Computed values

| formula | theory | remark | result |
|---|---|---|---|
| film of ScAlN2(100) [Pmc21] [wurtzite (11-20)] on Cu3AsS4(110) [Pmn21] | r2SCAN+rVV10 | - | work of separation 1.23 J/m²; shortest nearest-neighbour distance across the interface 1.94 Å; interfacial dipole shift -0.221 eV |
| film of TiB2(10-12) [P6/mmm] on AuSn4(110) [Ccce] | r2SCAN+rVV10 | - | work of separation 2.55 J/m²; shortest nearest-neighbour distance across the interface 2.64 Å; interfacial contact potential -0.957 eV |
| film of NdN(100) [Fm-3m] on ScF3(100) [Pm-3m] | r2SCAN+rVV10 | - | work of separation 0.41 J/m²; shortest nearest-neighbour distance across the interface 2.63 Å; interfacial dipole shift -0.88 eV |
| film of TaTe4(100) [P4/mcc] on MoTe2(001) [P21/m] | r2SCAN+rVV10 | - | work of separation 0.36 J/m²; shortest nearest-neighbour distance across the interface 3.50 Å; interfacial contact potential 0.17 eV |
| film of MgO(100) [Fm-3m] on SrCaSi(100) [Pnma] | r2SCAN+rVV10 | - | work of separation 0.43 J/m²; shortest nearest-neighbour distance across the interface 2.56 Å; interfacial dipole shift -0.50 eV |
| film of Co2MnSi(110) [Fm-3m] on In(001) [I4/mmm], coincidence cell 2 | r2SCAN+rVV10 | - | work of separation 1.95 J/m²; shortest nearest-neighbour distance across the interface 2.56 Å; interfacial contact potential 0.748 eV |
| Fm-3m BaO(100) on Pm-3m PbTiO3(100), fit 2 | r2SCAN+rVV10 | - | work of separation 1.18 J/m²; shortest nearest-neighbour distance across the interface 1.82 Å; interfacial dipole shift -2.40 eV |
| Fm-3m LaSb(100) on R-3m BaSiF6(11-20) | r2SCAN+rVV10 | this method failed a lab check: work of separation | work of separation 0.393 J/m² |
| film of V3B4(110) [Immm] on BaNiF6(11-20) [R-3m] | r2SCAN+rVV10 | this method failed a lab check: work of separation | work of separation 2.52 J/m² |
| film of WB2(0001) [P63/mmc] on Sc5Ge3(0001) [P63/mcm] | r2SCAN+rVV10 | - | work of separation 3.66 J/m²; shortest nearest-neighbour distance across the interface 2.63 Å; interfacial contact potential 0.702 eV |
| film of InP(100) [F-43m] on BaSb2O6(11-20) [P-31m] | r2SCAN+rVV10 | - | work of separation 1.26 J/m²; shortest nearest-neighbour distance across the interface 1.55 Å; interfacial dipole shift 0.136 eV |
| film of YNiSb(110) [F-43m] on KBr(100) [Fm-3m] | r2SCAN+rVV10 | - | work of separation 0.506 J/m²; shortest nearest-neighbour distance across the interface 2.61 Å; interfacial dipole shift 1.90 eV |
| Cmmm BiTi8O7(010) on P63/mmc BaAgP(0001) | r2SCAN+rVV10 | this method failed a lab check: work of separation | work of separation 1.00 J/m² |
| film of Pt(100) [Fm-3m] on Ni3Se2(10-11) [R32] | r2SCAN+rVV10 | - | work of separation 2.49 J/m²; shortest nearest-neighbour distance across the interface 2.38 Å; interfacial contact potential 1.20 eV |
| Ni(111) on Si3N4(0001) (α-silicon nitride structure) | r2SCAN+rVV10 | this method failed its lab check | work of separation 2.60 J/m²; W_adh (upper limit 2 × metal surface energy) 2.60 J/m²; equilibrium wetting angle θ_eq 87 ° |
| film of AlAs(100) [F-43m] on ZnP2(001) [P43212] | r2SCAN+rVV10 | - | work of separation 0.668 J/m²; shortest nearest-neighbour distance across the interface 2.34 Å; interfacial dipole shift 0.802 eV |
| film of TbMg(110) [Pm-3m] on BaCu2Se2(001) [Pnma] | r2SCAN+rVV10 | this method failed a lab check: work of separation | work of separation 2.52 J/m² |
| film of BaNiO3(10-10) [P63/mmc] on Li2PdO2(001) [Immm] | r2SCAN+rVV10 | - | work of separation 1.20 J/m²; shortest nearest-neighbour distance across the interface 1.96 Å; interfacial dipole shift -1.33 eV |
| film of Li(100) [Im-3m] on ZrRh3(100) [Pm-3m] | r2SCAN+rVV10 | - | work of separation 2.88 J/m²; shortest nearest-neighbour distance across the interface 2.53 Å; interfacial contact potential -1.81 eV |
| film of Y2BiO2(001) [I4/mmm] on Cu2ZnSnSe4(100) [I-4] | r2SCAN+rVV10 | this method failed a lab check: work of separation | work of separation 2.32 J/m² |
| film of Sr3SnO(100) [Pm-3m] on MgGeAs2(100) [I-42d] | r2SCAN+rVV10 | this method failed a lab check: work of separation | work of separation 1.80 J/m² |
| Zr(0001) on Ta2C(01−11) (anti-CdI2 structure) | r2SCAN+rVV10 | - | work of separation 4.24 J/m²; W_adh (upper limit 2 × metal surface energy) 3.90 J/m²; equilibrium wetting angle θ_eq 0 °; interfacial separation 2.32 Å |
| film of YNi2(111) [Fd-3m] on BP(110) [F-43m] | r2SCAN+rVV10 | this method failed a lab check: work of separation | work of separation 3.02 J/m² |
| film of Ir(100) [Fm-3m] on Ba2HfS4(101) [I4/mmm] | r2SCAN+rVV10 | this method failed a lab check: work of separation | work of separation 2.39 J/m² |